DFT results

| formula | space group | case | method | result |
|---|---|---|---|---|
| Cu21OTe16 | Pm | - | DFT-r2SCAN | formation enthalpy -0.07 eV per atom |
| LaRh2GaAs | P4/nmm | - | DFT-r2SCAN | Im ε_inter at ħω = 3 eV 13; Im ε_inter at ħω = 5 eV 8.0 |
| KBiMgSe3 | P2_1/m | - | r2SCAN+rVV10 | mean Bader charge on potassium atoms 0.83 e; mean Bader charge on bismuth atoms 1.14 e; mean Bader charge on magnesium atoms 1.63 e; mean Bader charge on selenium atoms -1.20 e |
| CrIr3 | Pm-3m | applied [110]–[001] shear of +2.25% | DFT-r2SCAN | density of states N(E) averaged over approximately E_F ± 0.2 eV 0.678 states/eV per atom; average v_F 5.963 10⁵ m/s; spin polarization P close to the Fermi level 40.15 %; largest atomic spin magnetic moment 2.462 μ_B; energy relative to the unstrained structure 5.793 meV/atom; τ 5.919 GPa |
| Sc2Rh5AgB2 | P4/mbm | - | DFT-r2SCAN | average volume per atom 13.6 Å^3/atom |
| Sn7GeO16 | Immm | - | DFT-r2SCAN | Sn 5s PDOS per atom integrated over occupied states 0.6; DOS-weighted average of E − E_VBM over occupied Sn 5s states -6.78 eV; Sn 5p PDOS per atom integrated over occupied states 0.9; DOS-weighted average of E − E_VBM over occupied Sn 5p states -4.03 eV; Ge 4s PDOS per atom integrated over occupied states 0.7; DOS-weighted average of E − E_VBM over occupied Ge 4s states -7.81 eV |
| palmierite (K2Pb(SO4)2) | - | N_O, 6c position, (x, y, z) = (0, 0, 0.33), growth chemical potentials minimizing the defect's E_form | r2SCAN with HSE06 band edges | energy of defect formation with the Fermi level at the gap centre 2.79 eV |
| Ra2ZnTeO6 | Fm-3m | - | DFT-r2SCAN | Te–O nearest-neighbor distance 1.96 angstrom; Zn–O nearest-neighbor distance 2.18 angstrom; Ra–O nearest-neighbor distance 2.93 angstrom |